{"compound": "ScRhIn₅", "space_group": "P4/mmm", "method": "PBEsol+DMFT", "electronic heat capacity coefficient γ [mJ/(mol K²)]": 5.383}
{"compound": "InSCl", "space_group": "Pmmn", "method": "r2SCAN+rVV10, quasi-harmonic to first order, at constant pressure, with the electrons' part, if any", "heat capacity at constant pressure at 300 K by r2SCAN [J/(mol K)]": 70.5}
{"compound": "TbCu3Fe4O12", "space_group": "Im-3", "method": "r2SCAN+U", "vibrational entropy (50 K) [J/(mol K)]": 18, "vibrational entropy (100 K) [J/(mol K)]": 78, "vibrational entropy (200 K) [J/(mol K)]": 226, "vibrational entropy (298 K) [J/(mol K)]": 362, "vibrational entropy (600 K) [J/(mol K)]": 662, "vibrational entropy (1000 K) [J/(mol K)]": 904}
{"compound": "NiAlP", "system": "slab model of the (110) surface, thickness: approx. 12 Å, indexing: ordered cell, substitution: Ga for outermost Al", "method": "PBEsol+DMFT", "electronic heat capacity coefficient γ [mJ/(mol K²)]": 2.034}